Computed values

Within r²SCAN+U, harmonic, at constant volume, Li<sub>2</sub>NiO<sub>3</sub> [No. 12] is found to have a harmonic isochoric heat capacity at 298 K from r2SCAN with a Hubbard U correction of 105.0 J/(mol K). Within r²SCAN+U, harmonic, at constant volume, Li<sub>3</sub>WO<sub>4</sub> [No. 2] is found to have a harmonic isochoric heat capacity at 298 K from r2SCAN with a Hubbard U correction of 148.0 J/(mol K). Li<sub>4</sub>WO<sub>5</sub> [No. 9] was studied in r²SCAN+U, harmonic, at constant volume, where its harmonic isochoric heat capacity at 298 K from r2SCAN with a Hubbard U correction equals 183 J/(mol K).